* PdFe3Te8 (space group C2/m): PBEsol ⟨d⟩ from the Fe site to its 6 NNs 2.542 Å